Calculated properties

* InCdMg6 (P-6m2, #187): SCAN theoretical band gap 0.00 eV
* BeMgF4 (Cmcm, #63): PBE0 volume 10.8 Å³ per atom
* HfZrTiN3 (I4mm): SevenNet-0 (machine-learned potential) lowest optical phonon at the zone centre (negative if imaginary) 102.1 cm⁻¹
* PrLiBr2 (P6_3/mmc, #194): r²SCAN+rVV10 (remark: 4f moments left out) net magnetic moment 0.00 μB per atom
* CaCu3Ge4O12 (Im-3): DFT (r2SCAN) density 6.30 g/cm³, energy above competing phases 41 meV/atom, cohesive energy 4.81 eV/atom
* Pt3Fe9Mn2Ti10 (P4/mmm, #123): DFT (r2SCAN) density 8.67 g/cm³, cohesive energy 5.05 eV/atom
* In2CaTe4 (R-3m, #166): r²SCAN+rVV10 net magnetic moment 0.00 μB per atom
* ReMnSr2O6 (R-3, #148): r²SCAN+U largest atomic moment 4.13 μB, magnetisation 0.37 T, size of the spin polarisation at Fermi level 100 %, lead of parallel spins over the best other order 56 meV per magnetic atom [lab value: ReMnSr2O6 (double perovskite, P21/c): saturation moment per atom = 0.28 μB (4.2 K, at 5 T)]
* RbBiS2 (R-3m): DFT (r2SCAN) (remark: without LO-TO splitting) highest zone-center phonon frequency 253 cm⁻¹
* Nb8TiC8 (P-31m, #162): DFT (r2SCAN) net magnetic moment 0.00 μB per atom
* Hg2Ti5C3 (R-3m, #166): DFT (r2SCAN) net magnetic moment 0.00 μB per atom
* AlYCO (P6_3mc, #186): hybrid DFT (HSE06) theoretical least direct gap 3.12 eV